According to r2SCAN with HSE06 band edges, Li on the Sb site (Li(Sb)) in Li3SbO4 [P2/c] (defect formation energy minimized over growth conditions) has an E_form (E_F at midgap) of 3.54 eV.
At the r2SCAN meta-GGA level, a disordered solid solution of TaTiAlC [P63/mmc] shows an enthalpy of mixing of -33.9 meV atom⁻¹, a regular-solution interaction parameter of -0.271 eV per shared site, a density of 7.93 g/cm^3 and a (V − V_Vegard)/V_Vegard of -0.2 %.
According to DFT (PBEsol), ordered In0.375Ga0.375Al0.25As [R3m] has a bulk modulus B_0 of 63 GPa.
At the r2SCAN+rVV10 shifted to the HSE06 gap level, Rb2TlCaCl5 [P4/mmm] shows a refractive index n (λ → ∞) of 1.67, an ε_inf of 2.78, a refractive index at a wavelength of 589 nm of 1.70, a double refraction at long wavelengths of 0.022, a birefringence Δn at 589 nm of 0.020 and an Abbe number (ν_d) of 30.